[r²SCAN] AgNi3Cu2 intermetallic [P-3m1, #164]: unit cell volume (12 atoms) = 142.7 Å³, volume per atom = 11.89 Å³
[GGA-PBEsol] EuMg5Ga2 intermetallic [Immm, #71]: unit cell volume = 363.2 Å³, number of formula units Z = 2
[r²SCAN+rVV10] alpha-tellurium dioxide: unit cell volume = 174.8 Å³, number of formula units Z = 4, volume per atom = 14.57 Å³
[SevenNet-l3i5 (machine-learned potential)] Sc2PtPdGa2 intermetallic [P-6m2, #187]: unit cell volume (6 atoms) = 104.8 Å³